Calculated properties

## MnIr₃O₄F₆ (space group Fm3̄m, no. 225)
PBE+U results
remark: another spin order may be lower
magnetic moment: 5.00 μB per formula unit

## orthorhombic LuFeO3 (space group Pnma)
DFT-PBEsol results
remark: other calculations of this phase find no net moment
magnetic moment: 2.67 μB per formula unit

## PdSbSe (space group P213)
DFT (LDA) results
magnetic moment: 0.00 μB per formula unit

## FeCo₃Ni₃Ge (space group P4mm, no. 99)
PBE+rVV10L results
remark: another spin order may be lower
magnetic moment: 7.56 μB per formula unit

## CuSbCl₄ (space group I4₁/a, no. 88)
r2SCAN+D4 results
magnetic moment: 0.00 μB per formula unit

## MnTe2 (space group Fd-3m)
DFT-r2SCAN results
magnetic moment: 3.07 μB per formula unit

## CrPt₄CoP (space group P4/mmm, no. 123)
DFT-r2SCAN results
remark: another spin order may be lower
magnetic moment: 5.32 μB per formula unit

## HfMnNiZn2Ge4 (space group Amm2)
DFT-r2SCAN results
remark: the magnetic order is undecided
magnetic moment: 1.67 μB per formula unit

## Fe₃Pb (space group P6₃/mmc, no. 194)
DFT-r2SCAN results
remark: another spin order may be lower
magnetic moment: 8.26 μB per formula unit

## ScZrF₇ (space group P2₁2₁2, no. 18)
DFT-r2SCAN results
magnetic moment: 0.00 μB per formula unit

## Ba3Y4O9 (space group R32)
DFT-r2SCAN results
magnetic moment: 0.00 μB per formula unit

## Li₆ZnO₄ (space group P4₂/nmc, no. 137)
DFT-r2SCAN results
magnetic moment: 0.00 μB per formula unit